Simulation summary

compound, symmetry, method, density of states at the Fermi level [per eV per atom]
orthorhombic Y₆Mg₅Ge, "Cmmm, #65", DFT (r2SCAN), 0.87
orthorhombic VRuRh₄, "Cmmm, #65", DFT (r2SCAN), 0.88
orthorhombic La₂PdGe, "Amm2, #38", DFT (r2SCAN), 0.33
hexagonal Dy₅Si₃C, "P6₃/mcm, #193", DFT (r2SCAN), 0.73
orthorhombic Ni₃CuAl₂, "Cmmm, #65", DFT (r2SCAN), 0.41
hexagonal Zr₃GeN₂, "P6₃/mmc, #194", DFT (r2SCAN), 0.30
tetragonal NbSiP, "I4/mmm, #139", DFT (r2SCAN), 0.38
Ca4AlGe3, Pmm2, DFT (r2SCAN), 0.23
tetragonal MgIr₃Al₂, "P4/mmm, #123", DFT (r2SCAN), 0.17
BaPt2Ga2, P21/c, DFT (r2SCAN), 0.38
NbVSe5, P21/m, r2SCAN+rVV10, 0.32
monoclinic La₄Bi₂N, "P2₁/m, #11", r2SCAN+rVV10, 0.58
trigonal ordered Ba₀.₅Ca₀.₅Al₂, "P3̄m1, #164", DFT (r2SCAN), 0.49
V7W, R-3m, DFT (r2SCAN), 1.18
tetragonal Ca₂MgGeN, "P4/mmm, #123", DFT (r2SCAN), 0.36
SrIrPdGaSn, P4/nmm, DFT (r2SCAN), 0.45
La3MgIn2, P4/mmm, DFT (r2SCAN), 0.74
Zr2MoIr, Fm-3m, DFT (r2SCAN), 0.84
orthorhombic FeRh₂Ir, "Cmmm, #65", DFT (r2SCAN), 0.87
orthorhombic MgAu₂Sn, "Cmcm, #63", DFT (r2SCAN), 0.32
monoclinic CeAsOSe₂, "P2₁/m, #11", DFT (r2SCAN), 0.67
orthorhombic CePtGe, "Pmmn, #59", DFT (r2SCAN), 0.78
hexagonal Ca₂Mg₂NiAs₃, "P6₃/mmc, #194", DFT (r2SCAN), 0.31
tetragonal Y₅Ni₂Ge, "I4/mcm, #140", DFT (r2SCAN), 0.88
Hf4CO, P21/c, DFT (r2SCAN), 0.31
rhombohedral Fe₆CoRu, "R3̄m, #166", DFT (r2SCAN), 0.48
Zr2TaC3, Pnma, DFT (r2SCAN), 0.23
tetragonal MoCo₅Ga₄, "P4/mmm, #123", DFT (r2SCAN), 0.27
orthorhombic ordered Hf₀.₅Ti₀.₅Cu₂, "Cmmm, #65", DFT (r2SCAN), 0.27
tetragonal La₃Cr₂N₆, "I4/mmm, #139", DFT (r2SCAN), 0.37
tetragonal Mg₂TiRh₃, "P4/mmm, #123", DFT (r2SCAN), 0.33
Zr2ZnAs, Amm2, DFT (r2SCAN), 0.55